Computed values

| formula | space group | functional | formation energy [eV/atom] | experiment |
|---|---|---|---|---|
| KPdH2 | Cmcm | r2SCAN+rVV10 | -0.2 | - |
| orthorhombic FeS2 | - | GGA-PBE | -0.5 | formation enthalpy -169.4 kJ/mol (marcasite, 298 K) |
| purple plague (AuAl2) | - | GGA-PBEsol | -0.5 | formation enthalpy -30.2 kcal/mol (298 K) |
| Be2AlB2 | I4/mmm | r²SCAN | 0.0 | - |
| Y3NbO7 | Cmcm | r²SCAN | -3.7 | - |
| MnFeF6 | P2/c | r2SCAN+U | -2.7 | - |
| CaSiS3 | Cmce | r2SCAN+rVV10 | -1.4 | - |
| FeBr2Cl | C2/c | r2SCAN+U+rVV10 | -0.7 | - |
| BaPdP | P-6m2 | r²SCAN | -1.1 | - |
| TiHO | Pmmn | rev-vdW-DF2 | -1.7 | - |
| U2N2Se | P-3m1 | r²SCAN | -1.8 | - |
| β1-Ni3Si | - | r²SCAN | -0.4 | formation enthalpy -0.3863 eV/atom (298 K) |
| BaLi5 | P6/mmm | r²SCAN | 0.0 | - |
| InAlTeO6 | P4_2nm | r²SCAN | -1.9 | - |
| BiAu3I6 | P-1 | r2SCAN+rVV10 | -0.2 | - |
| TaIn8S | P-3m1 | r2SCAN+rVV10 | -0.2 | - |
| Ir4Cu2B3 | Immm | r²SCAN | -0.2 | - |
| Na2Hf3Pd5 | P4mm | r2SCAN+rVV10 | -0.6 | - |
| NaRu2As2 | I4/mmm | r2SCAN+rVV10 | -0.4 | - |
| CuAu-type NbIr | - | MACE-MPA-0 (machine-learned potential) | -0.5 | - |
| BaLaScHfO6 | R3 | r²SCAN | -3.7 | - |
| GdFeO3-type YTiO3 | - | r2SCAN+U | -3.6 | - |
| Hf2ZrC2N | I4mm | PET-OMAD-S (machine-learned potential) | -1.4 | - |
| BaRhSn3 | I4mm | r²SCAN | -0.6 | - |